{"formula": "Ba2O7Ta2", "sg": "Cmcm, orthorhombic", "xc": "r2SCAN meta-GGA", "electron-phonon coupling λ with 0.05 electrons per atom in r2SCAN": 0.337, "logarithmic mean energy of the phonons that couple with 0.05 electrons per atom in r2SCAN [meV]": 24.3, "superconducting temperature by anisotropic theory with 0.05 electrons per atom in r2SCAN [K]": 0.7, "superconducting temperature with 0.05 electrons per atom in r2SCAN [K]": 0.3}